monoclinic MnZn4O5 (Cm) by r2SCAN+U => average electron effective mass 0.23 m0
orthorhombic TiZnCs2Se4 (Fddd) by r2SCAN+rVV10 => average electron effective mass 2.40 m0
tetragonal ordered Cs0.5Na0.5I (P4/nmm) by MS0 => average electron effective mass 0.36 m0
YBi2O4I (P4/mmm) by r2SCAN meta-GGA => average electron effective mass 0.24 m0
rhombohedral DySm3Tl4S8 (R-3m) by r2SCAN+rVV10 => average electron effective mass 1.10 m0
Rb3Ge2Cl7 (I4/mmm) by r2SCAN+rVV10 => average electron effective mass 0.30 m0
YAsS4 (P-1) by r2SCAN+rVV10 => average electron effective mass 0.87 m0
monoclinic ordered Rb1.5Na0.5AgBi (Pm) by optB88-vdW => average electron effective mass 0.15 m0